Formula; Method; Remark; Result
P63/mmc TaS2(0001) on Ia-3d Y3Al5O12(100); r2SCAN+rVV10; this method failed a lab check: work of separation; work per unit area to separate the interface into two free surfaces 0.67 J/m2
cubic ScPt(111)/orthorhombic CuTe(001) interface; r2SCAN+rVV10; -; "work per unit area to separate the interface into two free surfaces 1.77 J/m2; closest atomic contact across the interface 2.61 Å; contact potential difference V_CPD -1.95 eV"
Fm-3m Cu(100) on Pnma TiSi(110); r2SCAN+rVV10; -; "work per unit area to separate the interface into two free surfaces 3.02 J/m2; closest atomic contact across the interface 2.31 Å; contact potential difference V_CPD 0.49 eV"
hexagonal MoN(10-10)/CsCl-type HoHg(100) interface; r2SCAN+rVV10; -; "work per unit area to separate the interface into two free surfaces 3.64 J/m2; closest atomic contact across the interface 2.24 Å; contact potential difference V_CPD 0.835 eV"